{"compound": "RuCu4Al2", "space_group": "I4mm, No. 107", "method": "r²SCAN", "electronic density of states near the Fermi level (within about 0.2 eV) [states/eV per atom]": 0.738}